Calculated properties

[r2SCAN+rVV10] triclinic UH4C8O6 in No. 2: Cv (T = 50 K) = 49 J/(mol K), Cv (T = 100 K) = 101 J/(mol K), Cv (T = 200 K) = 169 J/(mol K), Cv (T = 298 K) = 220 J/(mol K), Cv (T = 600 K) = 334 J/(mol K), Cv (T = 1000 K) = 399 J/(mol K)
[r²SCAN] hexagonal rubidium hexafluorotitanate(IV) (Rb2TiF6) in No. 186: phonon entropy at 50 K = 43.2 J/(mol K), phonon entropy at 100 K = 109.8 J/(mol K), phonon entropy at 200 K = 210.6 J/(mol K), phonon entropy at 298 K = 283.5 J/(mol K), phonon entropy at 600 K = 427.5 J/(mol K), phonon entropy at 1000 K = 539.1 J/(mol K)
[PBEsol with the coupling to phonons] rock-salt niobium(IV) carbide in No. 225: Sommerfeld coefficient = 3.02 mJ/(mol K²) [experiment: Sommerfeld coefficient = 2.6 mJ/(mol K²) (low-temperature specific heat)]
[PBEsol+DMFT] rhombohedral CuAgIrBr6 in No. 146, (0001) biaxial strain, ε = +2.4%: Sommerfeld coefficient γ = 29.655 mJ/(mol K²)